Computed values

Calculations on Eu3TiPt4 (P4/mmm) with HSE06 (remark: another spin order may be lower) yield a net moment of 21.04 μB/formula unit. Calculations on MnScBO4 (Pmc21, no. 26) with r2SCAN yield a magnetic moment per formula unit of 0.00 μB. With PBE, we obtain for PbF2 (C2/m, no. 12) a magnetic moment of 0.00 μB per formula unit. With r2SCAN+rVV10, we obtain for La3Se4 (I-43d, no. 220) a net moment per formula unit of 0.00 μB. Calculations on AlCuAuMn (F-43m, no. 216) with PBEsol yield a total spin moment of 3.63 μB/formula unit. Calculations on CaSiP (Cmcm, no. 63) with r2SCAN yield a total magnetic moment of 0.00 μB per formula unit. With PBEsol, we obtain for SmFe2C2 (I4/mmm) (remark: another spin order may be lower) a net moment of 5.30 μB/formula unit. Calculations on Ba3RuH6O (P4/mbm) with r2SCAN yield a magnetic moment of 0.00 μB/formula unit. With PBE0, we obtain for PaTl3F8 (I4/mcm, no. 140) a net magnetic moment of 0.00 μB per formula unit. Calculations on TiRuO4 (Cmmm) with PBEsol (remark: other calculations of this phase find no net moment) yield a net magnetic moment per formula unit of 1.02 μB. Calculations on Co6MoV (P-6m2, no. 187) with r2SCAN yield a total magnetic moment of 2.93 μB per formula unit. With MS-PBEl, we obtain for GaTi2BaO6 (Cm, no. 8) (remark: another spin order may be lower) a total magnetic moment per formula unit of 1.0 μB.